First-principles data

Task: estimate the DFT (r2SCAN) result for TiZrBa2O6 (Fm-3m).
Answer: volume 13.7 Å³/atom

Task: estimate the DFT (r2SCAN) result for ZnHg2Te3 (P3m1).
Answer: volume 33.2 Å³/atom

Task: estimate the r2SCAN+U+rVV10 result for MgVO6H6 (R3).
Answer: volume 7.5 Å³/atom

Q: What does DFT (PBEsol) give for HfWC2 (P-6m2)?
A: The volume is 13.0 Å³/atom.